Computed values

At the DFT (r2SCAN) level, Mg3 S4 Sc1 (Cmmm) shows a C44 of 43.3 GPa, a C55 of 62.8 GPa and a C66 of 43.6 GPa.
According to r2SCAN+U, CuNiF6 (R-3) has a C15 of -1.4 GPa.
At the r2SCAN+U level, F6 Sr1 W1 (P-1) shows a C44 of 59.1 GPa, a C55 of 17.4 GPa, a C66 of 19.1 GPa, a C14 of -14.7 GPa, a C15 of -8.4 GPa and a C16 of 5.0 GPa.
According to DFT (r2SCAN), Ca4 N2 Sn3 Sr3 (Cmmm) has a C11 of 99.5 GPa, a C12 of 22.9 GPa, a C13 of 28.9 GPa, a C22 of 69.8 GPa, a C23 of 23.7 GPa and a C33 of 93.6 GPa.
At the DFT (r2SCAN) level, Au2 Mg3 Sn1 (P4/mmm) shows a C11 of 98.3 GPa, a C12 of 58.2 GPa, a C13 of 55.3 GPa, a C33 of 92.5 GPa, a C44 of 9.9 GPa and a C66 of 37.3 GPa.
According to r2SCAN+rVV10, Ba6 S20 Sn7 (C2/c) has a C11 of 71.9 GPa, a C12 of 25.2 GPa, a C13 of 26.4 GPa, a C22 of 54.6 GPa, a C23 of 22.9 GPa and a C33 of 52.1 GPa.
At the DFT (r2SCAN) level, Ge3 Sc2 Zn3 (Pmmm) shows a C11 of 144 GPa, a C12 of 66.1 GPa, a C13 of 59.2 GPa, a C22 of 120 GPa, a C23 of 60.0 GPa and a C33 of 161 GPa.
At the DFT (r2SCAN) level, Sc3PtSi3 (Pnma) shows a C11 of 239 GPa, a C12 of 71.3 GPa, a C13 of 67.1 GPa, a C22 of 214 GPa, a C23 of 94.3 GPa and a C33 of 236 GPa.
According to DFT (r2SCAN), Cu2 F5 (C2/c) has a C46 of -15.6 GPa.
At the DFT (r2SCAN) level, CaNi2Si (Pmmn) shows a C11 of 215 GPa, a C12 of 57.0 GPa, a C13 of 37.2 GPa, a C22 of 124 GPa, a C23 of 51.6 GPa and a C33 of 122 GPa.
At the DFT (r2SCAN) level, Ti1 V5 (P-1) shows a C11 of 206 GPa, a C12 of 117 GPa, a C13 of 104 GPa, a C22 of 223 GPa, a C23 of 91.5 GPa and a C33 of 236 GPa.
At the DFT (r2SCAN) level, Ir3 Ni7 (C2/m) shows a C44 of 144 GPa, a C55 of 82.9 GPa, a C66 of 137 GPa, a C15 of 28.6 GPa, a C25 of -1.1 GPa and a C35 of -29.0 GPa.
At the DFT (r2SCAN) level, Sc3Co2Si4 (C2/m) shows a C46 of 0.9 GPa.
According to DFT (r2SCAN), CrN2 (chromium dinitride) (P-6m2) has a C11 of 557 GPa, a C12 of 170 GPa, a C13 of 150 GPa, a C33 of 1240 GPa and a C44 of 253 GPa.
At the r2SCAN+rVV10 and r2SCAN level, Hg1 Mg1 P4 Sn2 (I-4) shows a C11 of 92.2 GPa, a C12 of 53.9 GPa, a C13 of 54.3 GPa, a C33 of 90.6 GPa, a C44 of 41.2 GPa and a C66 of 41.0 GPa.
According to DFT (r2SCAN), YSc4S6 (Cmcm) has a C11 of 187 GPa, a C12 of 63.9 GPa, a C13 of 45.0 GPa, a C22 of 147 GPa, a C23 of 54.8 GPa and a C33 of 147 GPa.
At the r2SCAN+U level, Ca1 Co1 O3 (P-1) shows a C24 of 0.1 GPa, a C25 of 12.6 GPa, a C26 of -9.2 GPa, a C34 of -7.5 GPa, a C35 of 40.0 GPa and a C36 of 5.2 GPa.
According to DFT (r2SCAN), Ag2 Y3 Zn4 (C2/m) has a C46 of -2.3 GPa.
At the r2SCAN+U level, mozartite CaMnSiO4(OH) shows a C44 of 61.2 GPa, a C55 of 72.8 GPa and a C66 of 50.2 GPa.
At the DFT (r2SCAN) level, C (carbon) (Fd-3m) shows a C11 of 1112 GPa, a C12 of 120 GPa and a C44 of 587 GPa. Measurements on it find a C11 of 1040 GPa (diamond), a C12 of 125 GPa (diamond, 300 K) and a C44 of 575.8 GPa (diamond, single crystal, 298 K).
According to r2SCAN+rVV10, Sb2 Si1 Y4 (I-42d) has a C11 of 148 GPa, a C12 of 42.1 GPa, a C13 of 31.8 GPa, a C33 of 131 GPa, a C44 of 28.6 GPa and a C66 of 37.9 GPa.
At the DFT (r2SCAN) level, Ag2 Ba8 In1 (C2/m) (remark: elastically unstable) shows a C11 of 25.6 GPa, a C12 of 9.2 GPa, a C13 of 8.9 GPa, a C22 of 27.6 GPa, a C23 of 9.3 GPa and a C33 of 20.2 GPa.
According to DFT (r2SCAN), Rh2S3 (Pbcn) has a C44 of 119 GPa, a C55 of 68.1 GPa and a C66 of 77.8 GPa.
At the DFT (r2SCAN) level, tetragonal Nb3Si shows a C16 of 4.0 GPa.
According to r2SCAN+rVV10, CuMgInTe3 (Cm) has a C11 of 78.2 GPa, a C12 of 27.1 GPa, a C13 of 33.9 GPa, a C22 of 75.7 GPa, a C23 of 36.1 GPa and a C33 of 69.2 GPa.
According to DFT (r2SCAN), AgGeTeO6 (C2/c) has a C46 of -3.6 GPa.
At the DFT (r2SCAN) level, Ag1 Ba2 Mg16 (R3m) shows a C11 of 64.0 GPa, a C12 of 19.7 GPa, a C13 of 14.9 GPa, a C33 of 72.0 GPa, a C44 of 19.2 GPa and a C14 of -0.3 GPa.
At the DFT (r2SCAN) level, Si1 Sn1 Y2 (P21/m) shows a C44 of 80.5 GPa, a C55 of 52.0 GPa, a C66 of 40.5 GPa, a C15 of -15.4 GPa, a C25 of 15.3 GPa and a C35 of 3.5 GPa.
At the DFT (r2SCAN) level, Co2 Si2 Tm1 (I4/mmm) shows a C11 of 293 GPa, a C12 of 110 GPa, a C13 of 103 GPa, a C33 of 275 GPa, a C44 of 122 GPa and a C66 of 136 GPa.
At the DFT (r2SCAN) level, Ba1 Ga2 Mg2 N4 (Cm) shows a C11 of 214 GPa, a C12 of 79.7 GPa, a C13 of 80.0 GPa, a C22 of 256 GPa, a C23 of 81.2 GPa and a C33 of 213 GPa.
At the r2SCAN+rVV10 level, Au1 Br6 Cs1 (P-1) shows a C11 of 14.7 GPa, a C12 of 8.0 GPa, a C13 of 14.2 GPa, a C22 of 21.4 GPa, a C23 of 9.5 GPa and a C33 of 25.6 GPa.
According to DFT (r2SCAN), Ba1 Ga4 Ir2 Pd1 (R-3m) has a C11 of 197 GPa, a C12 of 83.1 GPa, a C13 of 51.0 GPa, a C33 of 122 GPa, a C44 of 44.2 GPa and a C14 of -20.1 GPa.